B2 GaIr, (110) surface | PET-MAD, on structures that it relaxed and DFT didn't (remark: on (110), nearest to Ir) | MLIP energy of adjacent coadsorbed H2 fragments (MLIP-relaxed structures) -0.89 eV
Al2CTi2 (No. 164), (0001) surface | PET-MAD, on structures that it relaxed and DFT didn't (remark: on (0001), next to Al) | MLIP energy of adjacent coadsorbed H2 fragments (MLIP-relaxed structures) -0.15 eV